| formula | symmetry | case | functional | remark | surface energy [J/m²] |
|---|---|---|---|---|---|
| tetragonal Sc4SiSe3(100) slab | I4/mmm | - | DFT (PBEsol) | - | 0.65 |
| rhombohedral molybdenum trifluoride(10-14) slab | R-3c | top layer F, then MoF | r2SCAN+U | - | 1.16 |
| rhombohedral ordered LiTa0.25Nb0.75O3(10-14) slab | R3 | - | r2SCAN+rVV10 | - | 1.12 |
| monoclinic SbAsTe3(401) slab | C2/m | - | r2SCAN+rVV10 | - | 0.22 |
| orthorhombic TaNiGe(001) slab | Pnma | top layer Ni, then Ge | DFT (r2SCAN) | - | 2.39 |
| orthorhombic Ca3Bi2O(110) slab | Pbam | - | r2SCAN+rVV10 | - | 0.61 |
| orthorhombic Hf3TaNi2(110) slab | Fmm2 | 8.8 Å film | r2SCAN+rVV10 | doubtful: it includes the strain energy of another functional's geometry | 2.57 |
| triclinic ordered SrHf0.75Ti0.25O3(110) slab | P-1 | - | DFT (r2SCAN) | - | 1.29 |